BaHCl(001)/AlInP2(100) [zincblende (110)] interface
functional: r²SCAN+rVV10 with HSE06 band edges
valence offset (film less substrate): -1.54 eV
conduction offset (film less substrate): 0.71 eV

Sr2ZrIr4Ge3 (P-4m2)
functional: r2SCAN
states at Fermi level with spin-orbit coupling: 0.48 per eV per atom